Calculated properties

C9H10HoNO9 (P-1) by r2SCAN+rVV10 -> volume per atom 10 Å³ per atom
Ba3Cu2K2S10Sb2 (C2/m), electrons by HSE06 + spin-orbit coupling -> thermoelectric power at 300 K and a carrier density of 1e+18 cm⁻³ -525 uV/K, thermoelectric power at 300 K and a carrier density of 1e+19 cm⁻³ -329 uV/K, thermoelectric power at 300 K and a carrier density of 1e+20 cm⁻³ -151 uV/K, thermoelectric power at 300 K and a carrier density of 1e+21 cm⁻³ -46 uV/K
AuV2 (C2/m), -0.5% (100) biaxial strain by r2SCAN -> electronic density of states near the Fermi level (within about 0.2 eV) 0.943 states/eV per atom, strain energy per atom 0.562 meV/atom, direction-averaged in-plane stress σip (positive for tension) -1.184 GPa
CoC2N2S2 (P-1) by LDA+U -> net magnetization 0.0 Bohr magnetons per atom